When MgCu3 (#221) is calculated with r2SCAN, the colour CIELAB (L*) is 83, the colour CIELAB (a*) is 16, the colour CIELAB (b*) is 13 and the colour CIELAB (C*) is 21.
We ran r2SCAN on Pt3CuB (R-3m) and found that its colour CIELAB (L*) is 80, its colour CIELAB (a*) is 2, its colour CIELAB (b*) is 7 and its colour CIELAB (C*) is 8.
When Cu7Ag (#123) is calculated with r2SCAN, the colour CIELAB (L*) is 86 and the colour CIELAB (a*) is 1.
When NiRh5Ga4 (P4/mmm) is calculated with r2SCAN, the colour CIELAB (L*) is 79, the colour CIELAB (a*) is -1, the colour CIELAB (b*) is 2 and the colour CIELAB (C*) is 2.
We ran r2SCAN on V4Mo3Ru (#123) and found that its colour CIELAB (L*) is 82, its colour CIELAB (a*) is 1, its colour CIELAB (b*) is 3 and its colour CIELAB (C*) is 3.
We ran r²SCAN+rVV10 on Na3Sr2YbBi3 (#38) and found that its colour CIELAB (L*) is 70, its colour CIELAB (a*) is -2, its colour CIELAB (b*) is -4 and its colour CIELAB (C*) is 5.
When VCo2Al3 (#123) is calculated with r2SCAN, the colour CIELAB (L*) is 80, the colour CIELAB (a*) is -1, the colour CIELAB (b*) is 6 and the colour CIELAB (C*) is 6.
We ran r2SCAN on RuPtGaAl (#216) and found that its colour CIELAB (L*) is 72, its colour CIELAB (a*) is 2, its colour CIELAB (b*) is 0.00 and its colour CIELAB (C*) is 2.
We ran r2SCAN on Y8GeAs3Se4 (#166) and found that its colour CIELAB (L*) is 57, its colour CIELAB (a*) is 3, its colour CIELAB (b*) is -6 and its colour CIELAB (C*) is 7.
We ran r2SCAN on BaZn2 (#15) and found that its colour CIELAB (L*) is 80, its colour CIELAB (a*) is -1, its colour CIELAB (b*) is -5 and its colour CIELAB (C*) is 5.
When Sc3Al4 (#71) is calculated with r2SCAN, the colour CIELAB (L*) is 78, the colour CIELAB (a*) is -2, the colour CIELAB (b*) is 7 and the colour CIELAB (C*) is 7.
When Pd2Au3Ga2 (C2/m) is calculated with r2SCAN, the colour CIELAB (L*) is 78, the colour CIELAB (a*) is 4, the colour CIELAB (b*) is 5 and the colour CIELAB (C*) is 7.
We ran r2SCAN on PaO2 (Fm-3m) and found that its colour CIELAB (L*) is 57, its colour CIELAB (a*) is -18, its colour CIELAB (b*) is 57 and its colour CIELAB (C*) is 60.
We ran r2SCAN on Zr3NiSi3 (#12) and found that its colour CIELAB (L*) is 75, its colour CIELAB (a*) is 2, its colour CIELAB (b*) is 3 and its colour CIELAB (C*) is 4.
When SrLa2MgN (#123) is calculated with r²SCAN+rVV10, the colour CIELAB (L*) is 75, the colour CIELAB (a*) is 1, the colour CIELAB (b*) is 1 and the colour CIELAB (C*) is 1.
We ran r2SCAN on Ca2PdSi3 (#69) and found that its colour CIELAB (L*) is 70, its colour CIELAB (a*) is -1, its colour CIELAB (b*) is 2 and its colour CIELAB (C*) is 2.